Computed values

| formula | symmetry | case | method | remark | result |
|---|---|---|---|---|---|
| monoclinic Lu6Ge4O17 | P2/c | Ge-on-Lu antisite defect, site 4g at 0.33 0.41 0.69 | DD-RSH-CAM | further charges may be stable | transition level above valence band (+1/-1) 4.87 eV; transition level below conduction band (+1/-1) 2.29 eV |
| C7H5LaO7S | P-1 | - | r²SCAN+rVV10 | - | electron mass (at 12° from a) 3.7 m_e; electron mass (at 16° from [1−11]) 16 m_e; electron mass (at 17° from the normal to the ac plane) 31 m_e |
| tetragonal intermetallic CoCuAl | I4mm | - | MACE-MPA-0 (machine-learned potential) | without LO-TO splitting | top optical phonon 284 cm-1 |
| tetragonal palladium bismuth antimonide Pd6BiSb | P4/mmm | 121Sb nuclear gamma resonance (NGR) spectrum | r²SCAN | - | isomer shift against InSb (Sb) 0.69 mm/s; quadrupole coupling (Sb) 0.65 mm/s; field gradient Vzz (Sb) -1.47 ×10²¹ V/m²; field gradient's asymmetry (Sb) 0.00 |
| trigonal terbium zirconium nitride Tb4Zr2N5 | P-3m1 | (0001) facet | r²SCAN | - | work function 4.02 eV |
| Ba3MnSb2O6 | P-3m1 | - | r²SCAN+U | - | rms displacement along one axis at 0 K (Ba) 0.038 Å; rms displacement along one axis at 0 K (Mn) 0.043 Å; rms displacement along one axis at 0 K (Sb) 0.034 Å; rms displacement along one axis at 0 K (O) 0.065 Å |
| I-4 ZnAl2Se4(100) on Fm-3m LaN(100) | - | - | r²SCAN+rVV10 with HSE06 band edges | - | valence offset (film less substrate) -2.18 eV; conduction offset (film less substrate) 0.41 eV |
| orthorhombic intermetallic Ti2Zn3Sn | Pmc21 | - | r²SCAN | - | density 7.03 g/cm³; energy above competing phases 43 meV/atom; cohesive energy 3.10 eV/atom; states at Fermi level 0.50 per eV per atom |